## Ga5P4Sb (space group Imm2), +1% biaxial strain in the (100) plane
PBEsol+D3 results
calculated bandgap energy: 0.56 eV

## Ag2PbSiS4 (space group I222)
r²SCAN results
Si–S nearest-neighbor distance: 2.13 Å
Ag–S nearest-neighbor distance: 2.51 Å
Pb–S nearest-neighbor distance: 3.07 Å

## Au4GaSn2Sb (space group P2/m)
r²SCAN results
ρλ figure of merit along the worst transport axis: 9.68 ×10⁻¹⁶ Ω m²

## tetragonal V2CoPtH (space group P4/mmm, No. 123)
r²SCAN results
mean Bader charge on vanadium atoms: 1.09 e
mean Bader charge on cobalt atoms: -0.01 e
mean Bader charge on platinum atoms: -1.59 e
mean Bader charge on hydrogen atoms: -0.57 e

## rhombohedral SrGeF (space group R-3m, No. 166)
r²SCAN results
phonon contribution to the Helmholtz free energy (T = 50 K): 32 meV/atom
phonon contribution to the Helmholtz free energy (T = 100 K): 28 meV/atom
phonon contribution to the Helmholtz free energy (T = 200 K): 10 meV/atom
phonon contribution to the Helmholtz free energy (T = 298 K): -19 meV/atom
phonon contribution to the Helmholtz free energy (T = 600 K): -150 meV/atom
phonon contribution to the Helmholtz free energy (T = 1000 K): -383 meV/atom

## ScPd3Ga2 (space group P-3m1)
r²SCAN results
ρλ figure of merit along the worst transport axis: 16.4 ×10⁻¹⁶ Ω m²

## amorphous HfO2, Se on Hf's site, mean over sites
HSE results
remark: this method failed its lab check; a learned potential made the glass
ε(2+/+) − E_v: 2.22 eV
E_c − ε(2+/+): 3.44 eV
ε(+/0) − E_v: 0.96 eV
E_c − ε(+/0): 4.70 eV
ε(0/-) − E_v: 3.71 eV
E_c − ε(0/-): 1.94 eV

## tetragonal SmCoGa5 (space group P4/mmm, No. 123)
r²SCAN results
modulus of rigidity: 61.4 GPa
elastic modulus: 151 GPa
negative ratio of transverse to axial strain: 0.23
mass density: 7.62 g/cc
bulk modulus: 93.9 GPa
universal elastic anisotropy index: 0.06

## orthorhombic Sr3MgBr8 (space group C222, No. 21)
r²SCAN+rVV10 results
V/N: 37.1 Å^3/atom

## tetragonal Hf2VB2 (space group P4/mbm, No. 127)
r²SCAN results
net magnetic moment μ: 0.00 μB per atom

## triclinic Ba2V3F12 (space group P-1, No. 2)
HSE results
calculated bandgap energy: 0.56 eV

## monoclinic Ca2FeSi2 (space group C2/m, No. 12)
r²SCAN results
mean Bader charge on calcium atoms: 1.34 e
mean Bader charge on iron atoms: -0.12 e
mean Bader charge on silicon atoms: -1.27 e

## PbFCl-type SrFI
r²SCAN results
remark: without LO-TO splitting
maximum zone-center phonon frequency (no LO-TO splitting): 297 cm-1

## tetragonal Ti2Cu(001) surface (space group I4/mmm, No. 139), Ti termination above Ti
r²SCAN results
electron work function: 3.86 eV

## PaN(100) [Fm-3m]/Au(111) [Fm-3m]
r²SCAN+rVV10 results
ideal work of separation (W_sep): 2.72 J m⁻²
d_min (film–substrate): 3.01 Å
contact potential across the interface: -2.54 eV

## orthorhombic Bi2W2O9 (space group Pbcn, No. 60), W vacancy
HSE results
ε(-/2-) − E_v: 1.61 eV
E_c − ε(-/2-): 1.95 eV
ε(2-/3-) − E_v: 2.21 eV
E_c − ε(2-/3-): 1.35 eV

## tetragonal Bi2MgO6 (space group P42/mnm, No. 136), Sn on the Bi site
r²SCAN with HSE06 band edges results
remark: further charges may be stable
zero-phonon line energy E_ZPL for capture of an electron by the defect with charge 0: 0.52 eV
Franck-Condon shift d_FC for capture of an electron by a center of charge 0: 0.55 eV
mean phonon energy of the q → q − 1 electron-capture transition with q = 0: 52 meV
lower bound on the Huang–Rhys factor S for electron capture in charge state 0: 10.5
classical barrier for nonradiative electron capture in the 0 charge state: 0.00 eV

## monoclinic TlSbP2S6 (space group P21, No. 4), O on the S site, 2a site at x = 0.33, y = 0.42, z = 0.0, growth conditions giving the lowest defect formation energy
r²SCAN+rVV10 with HSE06 band edges results
remark: further charges may be stable
defect formation energy at mid-gap: 0.43 eV

## monoclinic Ag2CdGeSe3Te (space group Cm, No. 8), (010) biaxial strain, ε = +0.8%
GGA-PBEsol results
lowest zone-center optical phonon frequency (negative if imaginary): 27.56 cm-1

## orthorhombic PtGeSe (space group Pca21, No. 29)
r²SCAN results
average Pt vibrational frequency ω_av: 136 cm-1
average Ge vibrational frequency ω_av: 206 cm-1
average Se vibrational frequency ω_av: 189 cm-1

## orthorhombic MgCdZnSe3(010) surface (space group Imm2, No. 44), 8.3-Å-thick slab
PBEsol+D3 results
surface EA: 4.06 eV

## orthorhombic GeO2 (space group Ima2, No. 46)
r²SCAN results
elastic stiffness C11: 110 GPa
elastic stiffness C12: 48.2 GPa
elastic stiffness C13: 15.0 GPa
elastic stiffness C22: 37.7 GPa
elastic stiffness C23: 4.9 GPa
elastic stiffness C33: 44.3 GPa

## MgZn4SSe4 (space group R3m), at 3 GPa
GGA-PBEsol results
lowest zone-center optical phonon frequency (negative if imaginary): 29.79 cm-1
average ε_∞: 6.541
long-wavelength refractive index n_∞ averaged over polarisation directions: 2.558
signed birefringence (n_ε − n_ω): -0.032

## triclinic Na3Li3Mn2(CO3)2(PO4)2 (space group P1, No. 1)
r²SCAN+U results
formation energy per atom: -2.27 eV/atom